Simulation summary

Ce3BeCrS7 in P63, at 300 K by r²SCAN → frequency below which heat is carried (50%) 40 cm-1, frequency below which heat is carried (90%) 150 cm-1
InB4P5 in R3m by PBEsol → lowest optical phonon at the zone centre (negative if imaginary) 31.27 cm⁻¹
Sr-Ca-Pt-Zn compound SrCaPt₂Zn in No. 44 by r²SCAN → quadrupole coupling size (Ca) 2.41 MHz, highest NQR line (Ca) 0.463 MHz, field gradient Vzz (Zn) 9.50 ×10²¹ V/m², field gradient's asymmetry (Zn) 0.65, quadrupole coupling size (Zn) 28.0 MHz, highest NQR line (Zn) 7.86 MHz
CaBa₂SeO₆ (100) surface in No. 225, outermost layer CaSeO₄, subsurface O, from the bulk band edges by HSE06 → surface electron affinity 2.2 eV
Cd₂TeS in No. 122 by r2SCAN+rVV10 → highest mode slope 8.9 cm-1/GPa, highest mode Gruneisen parameter 1.68, least Gruneisen parameter of modes from 50 cm-1 -1.2, bulk modulus 52 GPa
indium aluminum antimonide In₇AlSb₈ in No. 216 by r2SCAN+rVV10 shifted to the HSE06 gap → refractive index at long wavelengths 3.65, electronic permittivity 13.3, refractive index at 589 nm 4.90, onset of direct absorption at 1 per μm 0.66 eV, calculated onset above band gap 0.07 eV, onset of direct absorption at 10 per μm 1.86 eV
calcium zinc germanide Ca₂Zn₅Ge₃ in No. 115 by r²SCAN → unscreened plasma energy of free electrons 4.41 eV, least unscreened plasma energy over polarisations 2.56 eV, lowest plasmon 13.49 eV, plasmonic quality −ε1/ε2 at 633 nm 0.16, sunlight absorbed by an opaque piece 37 %, daylight through a 10 nm film 18 %
Fe-Ga-Al compound FeGa₂Al₆ in No. 189 by r²SCAN → mean Bader basin volume (Fe) 27.9 Å³, mean Bader basin volume (Ga) 25.0 Å³, mean Bader basin volume (Al) 10.2 Å³
Sc₃GeN₂ in No. 194 by r²SCAN → free path beyond which half of the heat is carried at 300 K by the Boltzmann equation in r2SCAN 40.8 nm, share of the heat-carrying phonons' scattering that is by four-phonon collisions at 300 K by the Boltzmann equation in r2SCAN 13.4 %
platinum silicide Pt₄Si in No. 87 by r²SCAN → mean Bader charge (Pt) -0.42 e, mean Bader charge (Si) 1.69 e
Mg₂Ca₂SiGe in No. 74 by SevenNet-0 (machine-learned potential) → bulk modulus 50 GPa
PdCoO2 on InGaAs2(001) by r2SCAN with HSE06 band edges (remark: this method failed a lab check: a barrier's change between two contacts on one III–V crystal; this method failed a lab check: a barrier's change between two nitrides or other such compounds on Si or Ge) → electron barrier -0.49 eV, hole barrier 1.00 eV
InB₃As₄ in No. 8 by PBEsol → volume 22 Å³/atom
gallium aluminum arsenide Ga₂AlAs₃ in No. 9, Alᵢ⁰, supercell of 48 atoms by HSE06 → calculated widest gap near the Fermi level 0.904 eV, calculated gap between filled and empty levels 0.000 eV
CaAsP in C2 by r²SCAN → electron effective mass 0.55 m_e
hafnium nickel germanide Hf₄NiGe₄ in No. 12 by r²SCAN → electrons per atom (filled shells, Hf 5d) 3.2, band centre from the Fermi level (filled shells, Hf 5d) -2.55 eV, electrons per atom (filled shells, Ni 3d) 8.8, band centre from the Fermi level (filled shells, Ni 3d) -2.27 eV, electrons per atom (filled shells, Ge 4s) 1.3, band centre from the Fermi level (filled shells, Ge 4s) -9.74 eV